{"formula": "AcPaO4", "sg": "Fd-3m", "xc": "DFT-r2SCAN", "net magnetic moment [μB/formula unit]": 0.00}
{"formula": "Ca2FeMoO6", "sg": "P21/c", "xc": "r2SCAN+U", "net magnetic moment [μB/formula unit]": 0.00}
{"formula": "strontium iron vanadium oxide (SrFe4V2O12)", "sg": "R3m", "xc": "r2SCAN+U", "net magnetic moment [μB/formula unit]": 0.00}
{"formula": "B2Na2O6Pb", "sg": "R-3", "xc": "DFT-r2SCAN", "net magnetic moment [μB/formula unit]": 0.00}
{"formula": "intermetallic MnCo3Al4", "sg": "P4/mmm", "xc": "SOGGA", "net magnetic moment [μB/formula unit]": 1.78}
{"formula": "D03-ordered AlFe3", "xc": "r2SCANh", "net magnetic moment [μB/formula unit]": 8.13}
{"formula": "copper iron molybdenum oxide (Cu2FeMo2O8)", "sg": "P-1", "xc": "PBE+U", "net magnetic moment [μB/formula unit]": 0.00}
{"formula": "gadolinium silver oxide (GdAg2O4)", "sg": "C2/c", "xc": "DFT-r2SCAN", "net magnetic moment [μB/formula unit]": 0.00}